formula  space group  case  functional  remark  result
In2VF6  C2/m  (110)-layered antiferromagnetic order  BLYP  -  total magnetic moment per atom 0.00 μB/atom
ordered GeSe0.25S0.75  P-1  -  hybrid DFT (HSE06)  -  theoretical bandgap in the monolayer limit 2.34 eV
SnGe4Si7  P3m1  -  DFT (r2SCAN)  -  volume 22.0 A^3/atom
Ti2CuAl3  P-6m2  -  DFT (PBEsol)  -  heat of formation -0.35 eV/atom
InSn  P4/mmm  -  SCAN  doubtful  Fermi-surface average of v_F 11.66 10⁵ m/s
CaLaMnRuO6  Pc  -  r2SCAN+U  -  magnetization 0.19 T
TiMnCu4In2  P4/mmm  -  DFT (r2SCAN)  -  magnetization 0.42 T; spin polarization P at the Fermi energy 22 %
MgAuO2  Cmmm  -  DFT (r2SCAN)  -  partial DOS of Au 5d states at E_F per eV and Au atom 0.19; partial DOS of O 2p states at E_F per eV and O atom 0.10
TlCr2SnO8  C2/m  -  DFT (r2SCAN)  -  Curie point 74 K; MFA critical temperature T_c 135 K; Curie-Weiss temperature θ_CW 135 K; magnon bandwidth 236 meV
Cu2CdGeTe4  I-42m  -  DFT (r2SCAN)  -  theoretical bandgap 0.15 eV
Mg2AgGa  P4/mmm  -  DFT (r2SCAN)  -  average Bader charge of Mg 1.56 e; average Bader charge of Ag -1.60 e; average Bader charge of Ga -1.51 e
Tb3ONSe2  C2/m  O antisite on the Se site (OSe), Wyck. 4i, x/a = 0.21, y/b = 0, z/c = 0.15  r2SCAN with HSE06 band edges  4f levels left out  charge-state transition level (+1/0) referenced to the VBM 0.07 eV; charge-state transition level (+1/0) under the CBM 2.87 eV
Fe3Sb2O4Br4  Cmce  -  r2SCAN+U+rVV10  -  a-axis electron effective mass 0.54 m_0; conduction-band effective mass along c 1.6 m_0; effective electron mass in the b direction 9.1 m_0
I4/mmm NbPd3(001) on Pnma TiSi(110), fit 3  -  -  r2SCAN+rVV10  -  work of interfacial separation 3.52 J/m2; minimum interfacial distance 2.30 angstrom; ΔΦ (NbPd3 relative to TiSi) 0.657 eV
Ca8Bi4H2O  I4/mmm  -  r2SCAN+rVV10  -  number of electrons in occupied 1s states per H atom 1.6; barycentre of the filled part of the H 1s band referenced to the valence band edge E_v -4.44 eV
CaTi2O5  Pnma  -  DFT (r2SCAN)  -  total magnetic moment per atom 0.00 μB/atom